Computed values

1. Ca₂₆MgO₂₇ (space group Fm3̄m, no. 225): r²SCAN+rVV10 ρ_calc 3.41 g/cm3, E_hull (compound itself excluded from the hull) 14 meV per atom, cohesion energy 5.78 eV atom⁻¹
2. Sr₇S₂Br₁₀ (space group Pm, no. 6): r2SCAN ρ_calc 4.21 g/cm3, E_hull (compound itself excluded from the hull) 88 meV per atom, cohesion energy 4.01 eV atom⁻¹
3. KNiH₃ (space group Pm3̄m, no. 221): PBE ρ_calc 3.46 g/cm3, E_hull (compound itself excluded from the hull) 182 meV per atom, cohesion energy 2.49 eV atom⁻¹, total DOS at the Fermi energy 0.22 per eV per atom
4. K₂MoO₂S₂ (space group C2/c, no. 15): r²SCAN+rVV10 ρ_calc 2.86 g/cm3, E_hull (compound itself excluded from the hull) -5 meV per atom, cohesion energy 4.53 eV atom⁻¹
5. Ba₅O₃I₄ (space group Imm2, no. 44): r²SCAN+rVV10 ρ_calc 5.11 g/cm3, E_hull (compound itself excluded from the hull) 51 meV per atom, cohesion energy 4.64 eV atom⁻¹
6. L12 TiNi₃ (space group Pm3̄m, no. 221): r2SCAN ρ_calc 8.16 g/cm3, cohesion energy 5.11 eV atom⁻¹, total DOS at the Fermi energy 0.18 per eV per atom
7. ZrNH (space group F4̄3m, no. 216): r²SCAN+rVV10 ρ_calc 5.65 g/cm3, cohesion energy 5.71 eV atom⁻¹
8. Pb2HfSnO6 (space group R3): r2SCAN ρ_calc 9.65 g/cm3, E_hull (compound itself excluded from the hull) 34 meV per atom